Calculated properties

| Crystal | Symmetry | System | Functional | Result |
|---|---|---|---|---|
| CaPdTeO6 | P-31c | at 300 K | r2SCAN | phonon thermal conductivity (κ_ph) 13 W/mK; lattice thermal conductivity without isotope scattering 13 W/mK; polycrystalline lattice thermal conductivity (100 nm grain size) 8.4 W/mK; thermal diffusivity α (lattice only) 5.6 mm²/s; ρc_v 2.34 MJ/(m³ K); heat-capacity-weighted anharmonic linewidth (% of frequency) 0.68 |
| La3MnAlS7 | P63 | T/K = 300 | r2SCAN | a-axis phonon thermal conductivity κ_ph 1.6 W/mK; b-axis lattice thermal conductivity 1.6 W/mK; LTC along the c-axis 2.2 W/mK |
| LiMoO2 | R-3m | T/K = 300 | r2SCAN+U | phonon thermal conductivity (κ_ph) 6.8 W/mK; lattice thermal conductivity without isotope scattering 6.9 W/mK; polycrystalline lattice thermal conductivity (100 nm grain size) 5.6 W/mK; thermal diffusivity α (lattice only) 2.1 mm²/s; ρc_v 3.21 MJ/(m³ K); heat-capacity-weighted anharmonic linewidth (% of frequency) 3.6 |
| MnFeSi2O6 | C2/c | T/K = 300 | r2SCAN+U | phonon thermal conductivity (κ_ph) 4.6 W/mK; lattice thermal conductivity without isotope scattering 4.6 W/mK; polycrystalline lattice thermal conductivity (100 nm grain size) 3.5 W/mK; thermal diffusivity α (lattice only) 1.9 mm²/s; ρc_v 2.45 MJ/(m³ K); heat-capacity-weighted anharmonic linewidth (% of frequency) 2.3 |